| Compound | Symmetry | Method | Adsorption energy of intact H2 (r²SCAN) [eV] |
|---|---|---|---|
| (10-14) DyCr(BO3)2 surface | R-3, no. 148 | r2SCAN meta-GGA | -0.24 |